With r2SCAN+D4, we obtain for an atomically thin sheet of aluminium trichloride [C2/m] (thickness of 3 layers) a cleavage energy Ecl of 0.2 J/m2. Calculations on an atomically thin sheet of ReSSe [R3m] (thickness of 3 layers) with PBE+D3(BJ) yield a cleavage energy Ecl of 0.7 J/m2. With LDA, we obtain for a sheet of C [R-3m] (2 layers) a cleavage energy Ecl of 0.1 J/m2. Calculations on a sheet of WMoS2Te2 [Cm] (2 layers) with r2SCAN+D3(BJ) yield a cleavage energy Ecl of 0.4 J/m2. Calculations on an atomically thin sheet of ZrPI [P3m1] (thickness of 4 layers) with PBE+D3(BJ) yield a cleavage energy Ecl of 0.7 J/m2. With PBE+D3(BJ), we obtain for a sheet of Janus SnSSe [P3m1] (3 layers) a cleavage energy Ecl of 0.4 J/m2. Calculations on an atomically thin sheet of InGaSe2 [P-3m1] (thickness of 3 layers) with PBE+D3(BJ) yield a cleavage energy Ecl of 0.3 J/m2. Calculations on an atomically thin sheet of tetradymite-type Sb2SeTe2 [R-3m] (thickness of 2 layers) with PET-MAD-S 1.6+D3(BJ) (machine-learned potential) yield a cleavage energy Ecl of 0.4 J/m2. Calculations on an atomically thin sheet of Hf2ZrS6 [C2/m] (thickness of 2 layers) with MACE-MPA-0+D3(BJ) (machine-learned potential) yield a cleavage energy Ecl of 0.4 J/m2. With rev-vdW-DF2, we obtain for a sheet of SnGeSe2 [P21/m] (2 layers) (remark: doubtful) a cleavage energy Ecl of 0.4 J/m2. With PBE+D3(BJ), we obtain for an atomically thin sheet of NbWS4 [Pmmn] (thickness of 2 layers) a cleavage energy Ecl of 0.6 J/m2. Calculations on an atomically thin sheet of BiSbS2I2 [Pmc2_1] (thickness of 2 layers) with PBE+D3(BJ) yield a cleavage energy Ecl of 0.6 J/m2. Calculations on a sheet of BeCl2 [P-3m1] (1 layer) with PBE+D3(BJ) yield a cleavage energy Ecl of 0.2 J/m2. Calculations on an atomically thin sheet of WSSe [Cm] (1L) with PBE+D3(BJ) yield a cleavage energy Ecl of 0.5 J/m2. Calculations on an atomically thin sheet of 2H ε-gallium monoselenide (1L) with LDA yield a cleavage energy Ecl of 0.1 J/m2. Calculations on a sheet of 1T-HfSe2 [P-3m1] (2 layers) with LDA yield a cleavage energy Ecl of 0.2 J/m2.